Formula & Symmetry & Case & Functional & Result \\
\hline
TbNiIn & P$\bar{6}$2m & - & r2SCAN meta-GGA & average Tb Bader charge 1.44 e; average Ni Bader charge -1.06 e; average In Bader charge -0.38 e \\
AgInAt$_4$ & I$\bar{4}$ & (001) biaxial strain, ε$_∥$ = +1.6%, ε$_⊥$ = 0 & HSE06 hybrid DFT & calculated bandgap energy 2.2 eV \\
BiMgMn2O6 & R3 & - & HSE06 hybrid DFT & largest absolute integrated magnetization in any Mn atomic sphere 3.25 Bohr magnetons \\
GaP (110) grown on Sb$_2$Te$_3$ (0001) & - & - & r2SCAN+rVV10 & ideal work of separation 0.297 J/m2; shortest distance across the interface 3.32 angstrom; interface dipole potential step ΔV 0.285 eV \\
Fr$_2$MnTe$_2$ & Ibam & - & r2SCAN+rVV10 & absolute value of the spin moment μ$_S$ at the Mn site (SOC included) 4.33 Bohr magnetons \\
In$_2$GaAsSb$_2$ & P$\bar{4}$m2 & pressure: 6 GPa & r2SCAN meta-GGA & wavenumber of the lowest-lying optical phonon at the Brillouin zone centre (negative if imaginary) 27.30 1/cm \\
Lu$_2$TiO$_5$ & Pnma & - & r2SCAN meta-GGA & ε$_∞$ 4.68; ε$_{ion}$ 23.9; n 2.16; birefringence Δn 0.130; sub-bandgap reflectance 0.135; electronic polarizability α$_e$ 12.9 Å³ per formula unit \\
RbGe$_3$NbO$_9$ & P$\bar{6}$c2 & - & HSE06 hybrid DFT & calculated direct band gap 5.21 eV; calculated fundamental gap including spin–orbit effects 5.13 eV \\